Computed values

compound & space group & theory & result \\
\hline
InNbS2 & P-6m2, hexagonal & PBE & conventional cell volume 85.65 Å³; number of formula units Z 1; volume per atom 21.41 Å³ \\
Cu2Al2O5 & C2/m & r2SCAN & unit cell volume 355.7 Å³; number of formula units Z 4 \\
cubic perovskite HfO3Sr & - & PBEsol & volume of the unit cell 68.72 Å³; number of atoms in the cell 5 \\
AlNi2Si & P4/mmm, tetragonal & r2SCAN & unit cell volume 45.12 Å³; number of atoms in the cell 4 \\
Be3Ge4MgP8 & C2, monoclinic & r2SCAN & unit cell volume 595.2 Å³; number of atoms in the cell 32 \\
Ag8Ge & C2/m, monoclinic & GFN1-xTB (tight binding) & unit-cell volume (18 atoms) 335.1 Å³ \\
CdHgMg & Amm2, orthorhombic & r2SCAN & unit cell volume (Z = 8) 505.9 Å³ \\
AlTaO4 & Cmmm & CHGNet 0.3.0 (machine-learned potential) & unit cell volume 126.4 Å³; number of atoms in the cell 12; volume per atom 10.54 Å³ \\